{"formula": "Li6SnGe", "sg": "P4/mmm", "xc": "PBEsol", "unit cell volume [Å³]": 127.0, "number of formula units Z": 1}
{"formula": "SnCa2As2", "sg": "P4/mbm", "xc": "r2SCAN+rVV10", "unit cell volume [Å³]": 242.7, "number of atoms in the cell": 10, "volume per atom [Å³]": 24.27}
{"formula": "Ni21Ce2B6", "sg": "Fm-3m", "xc": "r2SCAN", "conventional cell volume (Z = 4) [Å³]": 1190}
{"formula": "hexagonal boron nitride", "xc": "LDA", "cell volume V [Å³]": 34.84, "number of formula units Z": 2, "volume per atom [Å³]": 8.710}
{"formula": "NiPtSi", "sg": "F-43m", "xc": "PBE", "volume of the unit cell (Z = 4) [Å³]": 177.2}
{"formula": "Y8Pd2Ag", "sg": "C2/m", "xc": "r2SCAN", "volume of the conventional unit cell [Å³]": 601.5, "number of atoms in the cell": 22}
{"formula": "C4H16Cl6N2Pt", "sg": "Immm", "xc": "r2SCAN+D3(BJ)", "unit cell volume (58 atoms) [Å³]": 769.9}
{"formula": "dipotassium oxide (K2O)", "sg": "P-3m1", "xc": "HSE06", "volume of the unit cell [Å³]": 93.04, "number of formula units Z": 1}
{"formula": "BeCd8Mg3Te12", "sg": "P1", "xc": "HSEsol", "conventional cell volume [Å³]": 780.2, "number of atoms in the cell": 24}
{"formula": "cubic CaSiO3 perovskite", "sg": "Pm-3m", "xc": "rigid-ion Morse (force field)", "volume of the unit cell (Z = 1) [Å³]": 48.31}
{"formula": "SbSiSe3", "sg": "R-3", "xc": "r2SCAN+rVV10", "conventional cell volume (hexagonal axes) [Å³]": 792.3, "number of formula units Z": 6}
{"formula": "Ta5WNb2", "sg": "Imm2", "xc": "PBEsol", "unit cell volume [Å³]": 277.2, "number of atoms in the cell": 16}
{"formula": "Zn2HgMgTe4", "sg": "Fmm2", "xc": "PBEsol", "conventional cell volume [Å³]": 986.6, "number of formula units Z": 4}
{"formula": "ZnBa2As2", "sg": "Ibam", "xc": "HSE06", "volume of the conventional unit cell [Å³]": 615.0, "number of atoms in the cell": 20}
{"formula": "Cd2CsRbAs2", "sg": "P-3m1", "xc": "HSE06", "unit cell volume [Å³]": 205.2, "number of formula units Z": 1}
{"formula": "MgCa2Ba", "sg": "P4/mmm", "xc": "PBEsol", "volume of the unit cell (4 atoms) [Å³]": 159.4, "volume per atom [Å³]": 39.84}
{"formula": "Sn4PtNiFe2Nb4", "sg": "I-4", "xc": "r2SCAN", "conventional cell volume (Z = 2) [Å³]": 438.4}
{"formula": "Na4BaBi2", "sg": "R-3m", "xc": "r2SCAN+rVV10", "conventional cell volume (hexagonal axes) [Å³]": 684.0, "number of atoms in the cell": 21}
{"formula": "CsK4CuO2Se", "sg": "P4/mmm", "xc": "r2SCAN+D3(BJ)-ATM", "unit cell volume (9 atoms) [Å³]": 257.4}
{"formula": "PbSn8", "sg": "I4/mmm", "xc": "PBEsol", "unit cell volume (Z = 2) [Å³]": 484.7}
{"formula": "CoTi", "sg": "Pm-3m", "xc": "PBEsol", "remark": "not the ground state", "cell volume V [Å³]": 25.33, "number of atoms in the cell": 2}
{"formula": "ZnBeSeTe", "sg": "Ima2", "xc": "PBEsol", "unit-cell volume (Z = 8) [Å³]": 710.9}
{"formula": "IrMn2B2", "sg": "Cmmm", "xc": "r2SCAN", "unit cell volume (10 atoms) [Å³]": 99.20}
{"formula": "Ta5Sb", "sg": "P-62m", "xc": "MS-B86bl", "volume of the unit cell (6 atoms) [Å³]": 110.6, "volume per atom [Å³]": 18.43}